Calculated properties

NiPbH6 (R-3m) | r²SCAN | cell volume V (hexagonal axes, Z = 3): 218.9 Å³
C (Fd-3m) | r²SCAN | cell volume V (8 atoms): 45.24 Å³ | volume per atom: 5.655 Å³
InAl3As4 (Pmm2) | vdW-DF3-opt2 | cell volume V: 196.0 Å³ | number of formula units Z: 1 | volume per atom: 24.49 Å³
ZnCdIn4S8 (F-43m) | PBEsol+D3 | cell volume V: 1197 Å³ | number of formula units Z: 4 | volume per atom: 21.38 Å³
In4N2PAs (Pmm2) | r²SCAN | cell volume V: 166.1 Å³ | number of formula units Z: 1
ZrScFe7 (Cm) | r²SCAN | cell volume V (18 atoms): 250.3 Å³ | volume per atom: 13.91 Å³
CaSnO3 (P4mm) | rigid-ion Morse (force field) | cell volume V (Z = 1): 64.88 Å³
Ga8P7Sb (Cm) | GFN1-xTB (tight binding) | cell volume V: 742.8 Å³ | number of formula units Z: 2
BeO (Fm-3m) | Hartree-Fock | cell volume V (8 atoms): 46.81 Å³
CaMg2Hg2 (I4/mmm) | r²SCAN | cell volume V (10 atoms): 246.6 Å³ | volume per atom: 24.66 Å³
Pd3In (Fm-3m) | r²SCAN | cell volume V: 258.0 Å³ | number of atoms in the cell: 16
Hf2TcB2 (P4/mbm) | r²SCAN | cell volume V: 129.3 Å³ | number of formula units Z: 2
Pd5GeP (P4/mmm) | PET-OMAD-S (machine-learned potential) | cell volume V: 101.9 Å³ | number of formula units Z: 1
CaS2C2O6F6 (R-3) | PET-OMat-S+D3(BJ) (machine-learned potential) | cell volume V (hexagonal axes, 51 atoms): 776.3 Å³
Lu3Fe2AlSi2 (Cmcm) | r²SCAN | cell volume V: 583.0 Å³ | number of formula units Z: 4
PtCu3 (Pm-3m) | MS2 | cell volume V (4 atoms): 49.14 Å³
GaSnNO4 (Pmn21) | r²SCAN+rVV10 | cell volume V (Z = 10): 869.4 Å³
AgBiPCl (R3m) | PBEsol+D3 | cell volume V (hexagonal axes): 269.0 Å³ | number of formula units Z: 3 | volume per atom: 22.42 Å³
NbRh2Zn (Fm-3m) | vdW-DF2 | cell volume V: 257.9 Å³ | number of formula units Z: 4
Pd7Cu (Fm-3m) | LAK | cell volume V: 507.9 Å³ | number of formula units Z: 4
MoNbCo2Si4 (P-4m2) | GGA-PBEsol | cell volume V: 101.7 Å³ | number of atoms in the cell: 8
GeSi3 (C2/m) | HSE06 | cell volume V: 331.8 Å³ | number of formula units Z: 4 | volume per atom: 20.74 Å³
ordered Ga0.25Al0.75As0.25Sb0.75 (P3m1) | HISS+SOC | cell volume V: 218.9 Å³ | number of atoms in the cell: 8
ordered Ta0.5Nb0.5S2 (Pm) | optB86b-vdW | cell volume V (6 atoms): 116.2 Å³ | volume per atom: 19.36 Å³